Calculated properties

Sr2VWO6 (strontium vanadium tungsten oxide) [C2/m]; r2SCAN+U; theoretical density 6.82 g/cm^3
FeGaPo2 [P2/c]; DFT-r2SCAN; theoretical density 7.17 g/cm^3; crystal binding energy relative to isolated atoms 3.03 eV atom⁻¹